DFT results

Compound & Space group & System & Theory & Remark & Result \\
\hline
NbCuGe & P4/nmm & - & r²SCAN & - & n(Nb 4d) per atom summed over filled states 4.4; DOS-weighted average of E − E_F over occupied Nb 4d states -2.60 eV; n(Cu 3d) per atom summed over filled states 9.7; DOS-weighted average of E − E_F over occupied Cu 3d states -3.88 eV; n(Ge 4s) per atom summed over filled states 1.3; DOS-weighted average of E − E_F over occupied Ge 4s states -10.07 eV \\
silver lead telluride (Ag2PbTe3) & No. 36 & - & SevenNet-0 (machine-learned potential) & - & lowest optical-branch frequency at the BZ center (negative for an imaginary mode) 16.60 cm⁻¹ \\
BaGaF5 & P212121 & - & r²SCAN & - & magnetic moment per atom 0.00 μB per atom \\
BGaRb2S4 & No. 70 & - & r2SCAN+rVV10 shifted to the HSE06 gap & - & direct optical absorption onset E_onset at 1 μm⁻¹ 4.45 eV; theoretical absorption onset energy minus bandgap 0.52 eV; direct optical absorption onset E_onset at 10 μm⁻¹ 5.32 eV; α_dir(589 nm) 0.00 per μm; photovoltaic efficiency limit of a 0.5 μm film from direct optical transitions 0.0 % \\
zirconium nickel silicide (Zr2NiSi3) & No. 194 & - & SevenNet-0 (machine-learned potential) & - & bulk modulus B 171 GPa \\
C2GeSi7 & No. 160 & at 4 GPa & r²SCAN & without LO-TO splitting & top zone-centre optical mode 775 cm⁻¹ \\
zinc gallium aluminum oxide (ZnGaAlO4) & No. 74 & (100) slab, outermost layer a half-occupied layer of O, subsurface a half-occupied layer of Al, a half-occupied layer of O and ZnGaO2 & r²SCAN & - & height of occupied surface states above the valence-band maximum (VBM) 0.99 eV; unoccupied surface-state position below the conduction band edge 0.48 eV; direction-averaged surface stress (tensile positive) -0.3 N/m \\
lanthanum platinum tin silicide (LaPt2SnSi) & No. 129 & - & r²SCAN & - & wavelength at the reflectance minimum 410 nm; reflectivity at the bottom of the spectral dip 35 % \\
sodium uranium tin sulfide (Na3USn2S6) & No. 12 & - & r²SCAN & - & magnitude of the U spin magnetic moment with spin-orbit coupling 1.12 μB \\
Na3S2Se2Ta & No. 42 & - & GGA-PBEsol & - & m_e* 1.48 mₑ \\
intermetallic VRh8 & No. 139 & - & PET-OMat-S (machine-learned potential) & - & E_f -0.18 eV atom⁻¹ \\
Br2F6OsRb3 & No. 164 & - & r²SCAN & - & theoretical lowest direct bandgap 1.99 eV; theoretical E_g (with SOC) 1.58 eV \\
yttrium cobalt antimonide (YCo4Sb2) & No. 136 & - & r2SCAN+SOC & - & local orbital moment on Co for spin quantisation along the c axis 0.089 μB; local orbital moment on Co for spin quantisation along the a axis 0.073 μB \\
magnesium nickel fluoride (MgNi2F6) & No. 136 & - & r2SCAN+U & - & theoretical lowest direct bandgap 5.21 eV \\
CaInGa6 & Pmm2 & - & r²SCAN & - & In NQCC (absolute value) 57.5 MHz; highest In NQR frequency 9.30 MHz \\
cesium titanium vanadium fluoride (CsTiVF6) & No. 74 & - & r2SCANh & - & volume per atom 16.3 Å^3/atom \\